Computed values

formula  functional  slope of SFE versus solute concentration [mJ/m² per at.%]  SFE of the pure metal [mJ/m²]  volume misfit of the solute atom [Å³]
Bi impurity in Au  r2SCAN  -7.148  32.428  11.326